Simulation summary

## bixbyite yttrium oxide, yttrium-vacancy-assisted migration of yttrium-site gallium, q = -3
HSE06 results
remark: this method missed its lab check
migration barrier (in all three dimensions): 2.18 eV

## corundum alumina, Heᵢ migration, q = 0
r2SCAN results
remark: this method missed its lab check
migration barrier (in all three dimensions): 2.35 eV

## bixbyite indium oxide, indium-vacancy-assisted migration of indium-site germanium, q = -2
RPA+ on HSE06's orbitals results
remark: this method missed its lab check
migration barrier (in all three dimensions): 2.18 eV

## cuprite cuprous oxide [Pn-3m], Asᵢ migration, q = -1
r2SCAN results
remark: The lowest form's or the saddle's largest moves, in the smaller cell and then in HSE06, add up to over 0.8 Å, so HSE06's value is less sure
migration barrier (in all three dimensions): 0.75 eV

## zinc-blende boron arsenide [F-43m], Tiᵢ migration, q = 0, unpaired electrons: 2
r2SCAN results
migration barrier (in all three dimensions): 2.93 eV

## zinc-blende boron nitride, Gaᵢ migration, q = +1
CCSD(T) embedded in RPA+ results
remark: this method missed its lab check
migration barrier (in all three dimensions): 5.56 eV

## zinc-blende gallium antimonide, Pdᵢ migration, q = 0
r2SCAN results
migration barrier (in all three dimensions): 0.35 eV

## zinc-blende aluminum arsenide [F-43m], Sbᵢ migration, q = +1
HSE06 results
migration barrier (in all three dimensions): 1.00 eV

## GeO2, Ge migration by the vacancy mechanism, rutile, charge -4
r2SCAN results
remark: not checked against measurements
migration barrier (one hop, over the second shortest distance, 3.43 Å): 3.07 eV

## zinc-blende ZnSe, Alᵢ migration, q = +3
RPA+ on r²SCAN's orbitals results
remark: In r2SCAN a form with the displaced host atom further from the guest, or the host further rearranged, lies up to 0.2 eV below the lowest compact form; this method missed its lab check
migration barrier (in all three dimensions): 1.67 eV

## Zn₂(TeO₃)Br₂ [Pccn], zinc vacancy migration, ion charge: 2, path: the easiest
r²SCAN+rVV10 on a learned potential's paths results
migration barrier: 0.61 eV

## MnCo₇ [Fm-3m], Coᵢ migration, path: the easiest
r²SCAN on a learned potential's paths results
migration barrier: 0.24 eV

## zircon-type hafnium silicate [I4₁/amd], Zrᵢ migration, q = +2
r2SCAN results
migration barrier (along [0 0 1]): 0.30 eV
upper bound on the migration barrier (in all three dimensions): 2.34 eV

## rock-salt potassium bromide, bromine vacancy migration, q = +1
r2SCAN results
migration barrier (one hop, over the shortest distance, 4.67 Å): 0.68 eV

## ZrO2, V migration by the interstitial mechanism, monoclinic, charge +2, unpaired electrons: 3
HSE06 results
remark: this method missed its lab check
migration barrier (along [1 0 1]): 2.25 eV

## G-phase MnAl₁₂, aluminum vacancy migration, path: the easiest
r²SCAN on a learned potential's paths results
migration barrier: 0.62 eV

## bulk 2H-tungsten disulfide, Feᵢ migration, q = +1, unpaired electrons: 3
r2SCAN results
remark: this method missed its lab check
migration barrier (within the (0 0 1) plane): 0.49 eV

## lanthanum fluoride (LaF₃) [P-3c1], fluorine vacancy migration, ion charge: -1, path: the easiest
HSE06 on a learned potential's paths results
migration barrier: 0.07 eV

## zinc-blende gallium arsenide [F-43m], arsenic-vacancy-assisted migration of arsenic-site selenium, q = +2
HSE06 results
remark: The guest and the vacancy have formal charges of one sign, so they may repel, and be kept together only by the definition
migration barrier (in all three dimensions): 2.36 eV
top of the highest hop in which the guest moves: 1.84 eV

## Ge, K migration by the interstitial mechanism, diamond-cubic, charge +1
RPA+ on r²SCAN's orbitals results
migration barrier (in all three dimensions): 1.39 eV

## tetragonal strontium titanate, oxygen-vacancy-assisted migration of oxygen-site nitrogen, q = +1
RPA+ on r²SCAN's orbitals results
remark: The test that the top is a first-order saddle didn't settle; this method missed its lab check
migration barrier (in all three dimensions): 1.46 eV

## Si3N4 [P63/m], Ge migration by the interstitial mechanism, β-phase, charge 0
r2SCAN results
migration barrier (along [0 0 1]): 0.07 eV

## strontium fluorapatite (Sr₅(PO₄)₃F), Fᵢ migration, ion charge: -1, path: the easiest
r²SCAN on a learned potential's paths results
migration barrier: 0.02 eV

## zircon-type ZrSiO₄ [I4₁/amd], Bᵢ migration, q = +3
r2SCAN results
migration barrier (along [0 0 1]): 0.53 eV
upper bound on the migration barrier (in all three dimensions): 2.54 eV